DFT results

We ran PBEsol on Au2CdGeS3Te (Cm) and found that its unit-cell volume (Z = 2) is 377.5 Å³ and its volume per atom is 23.59 Å³. We ran vdW-DF-cx on L12 Pt3Ag (Pm-3m) and found that its volume of the unit cell (4 atoms) is 61.89 Å³ and its volume per atom is 15.47 Å³. When LiLaV2O6 (Cmmm) is calculated with r²SCAN, the unit cell volume is 222.0 Å³ and the number of atoms in the cell is 20. When MgHfOs2C4 (P4mm) is calculated with PET-OMAD-S (machine-learned potential), the volume of the conventional unit cell is 94.47 Å³, the number of formula units Z is 1 and the volume per atom is 11.81 Å³. When MnHgSeTe (P3m1) is calculated with SevenNet-0 (machine-learned potential) (remark: not the ground state), the volume of the conventional unit cell is 126.1 Å³ and the number of atoms in the cell is 4. We ran HSE06 on Mg2RhHfTaO8 (C2) and found that its volume of the conventional unit cell is 306.3 Å³, its number of atoms in the cell is 26 and its volume per atom is 11.78 Å³. When HfVCS (P-6m2) is calculated with r2SCAN+SOC, the unit cell volume is 104.4 Å³, the number of atoms in the cell is 8 and the volume per atom is 13.05 Å³. We ran LDA on alpha-cristobalite SiO2 and found that its volume of the conventional unit cell (Z = 4) is 151.6 Å³ and its volume per atom is 12.63 Å³. We ran PBEsol on Ca2LaTaO6 (C2/m) and found that its unit cell volume is 281.4 Å³ and its number of formula units Z is 2. When MgZn2N2 (P-3m1) is calculated with PBEsol, the cell volume (5 atoms) is 54.05 Å³. We ran LDA on CaIn3 (Pm-3m) and found that its unit cell volume (Z = 1) is 95.97 Å³ and its volume per atom is 23.99 Å³. We ran OFR2 on NbS (P-6m2) and found that its unit cell volume (2 atoms) is 30.83 Å³. We ran MACE-MPA-0 (machine-learned potential) on AgIn3 (Immm) (remark: doubtful: it relaxed to a cell whose proportions differ from the given one's by over 8%) and found that its conventional cell volume (Z = 2) is 201.6 Å³. When LuAc2ScO6 (P21/c) is calculated with HSE06, the volume of the conventional unit cell is 292.2 Å³, the number of atoms in the cell is 20 and the volume per atom is 14.61 Å³. We ran r²SCAN on Lu2BiAsO8 (C2) and found that its unit-cell volume (Z = 2) is 289.7 Å³ and its volume per atom is 12.07 Å³. We ran GFN1-xTB (tight binding) on In5P2As2Sb (R3m) and found that its cell volume V (hexagonal axes) is 855.8 Å³ and its number of atoms in the cell is 30.